Simulation summary

tetragonal NiPdGa intermetallic [P4/nmm, no. 129] / r2SCAN meta-GGA / energy above hull: 44 meV/atom / cohesive energy: 4.31 eV/atom / states at Fermi level: 0.50 per eV per atom / unenhanced Sommerfeld coefficient: 3.51 mJ/(mol K²) / density: 9.73 g/cm³
orthorhombic magnesium nickel oxide MgNi2O3 [Immm, no. 71] / r2SCAN+U / isochoric heat capacity (50 K): 6.6 J/(mol K) / isochoric heat capacity (100 K): 36.6 J/(mol K) / isochoric heat capacity (200 K): 90.6 J/(mol K) / isochoric heat capacity (298 K): 117.0 J/(mol K) / isochoric heat capacity (600 K): 140.4 J/(mol K) / isochoric heat capacity (1000 K): 146.4 J/(mol K)
orthorhombic samarium nickel silicide SmNi4Si [Cmmm, no. 65] / r2SCAN meta-GGA / energy above hull: 0.0 meV/atom / states at Fermi level: 0.62 per eV per atom / unenhanced Sommerfeld coefficient: 8.70 mJ/(mol K²) / density: 8.42 g/cm³
Chevrel-phase Mo3S4 / r2SCAN meta-GGA / superconducting gap: 3.0 meV / gap spread: 18 % / London penetration depth: 180 nm / coherence length: 5.6 nm / Sommerfeld coefficient with phonon enhancement: 23 mJ/(K² mol of formula units) / states of both spins at Fermi level: 0.61 per eV per atom [experiment: Sommerfeld coefficient 28 mJ/(mol K²) for Mo6S8 (Chevrel, heat capacity)]
monoclinic strontium calcium cobalt sulfide Sr2CaCoS6 [P2_1/c, no. 14] / PBEsol+DMFT / electronic heat capacity coefficient γ: 69.27 mJ/(mol K²)
InAlSb2 [R3m] / r2SCAN+rVV10 / isochoric heat capacity (50 K): 37.6 J/(mol K) / isochoric heat capacity (100 K): 66.0 J/(mol K) / isochoric heat capacity (200 K): 87.6 J/(mol K) / isochoric heat capacity (298 K): 94.0 J/(mol K) / isochoric heat capacity (600 K): 98.4 J/(mol K) / isochoric heat capacity (1000 K): 99.2 J/(mol K)
cubic LiPtAl2 intermetallic [Fm-3m, no. 225] / GGA-PBEsol / lowest optical phonon at the zone centre (negative if imaginary): 196.5 cm⁻¹ / mean linear thermal expansion coefficient at 300 K: 11.55 10⁻⁶/K / mean Grüneisen parameter at 300 K: 1.781 / heat capacity at constant pressure at 300 K: 88.28 J/(mol K) / entropy at 298.15 K: 100.28 J/(mol K)
monoclinic cesium indium sulfide Cs3InS3 [C2/m, no. 12] / r2SCAN+rVV10 / vibrational entropy (50 K): 73.5 J/(mol K) / vibrational entropy (100 K): 151.9 J/(mol K) / vibrational entropy (200 K): 254.1 J/(mol K) / vibrational entropy (298 K): 319.2 J/(mol K) / vibrational entropy (600 K): 438.2 J/(mol K) / vibrational entropy (1000 K): 527.1 J/(mol K)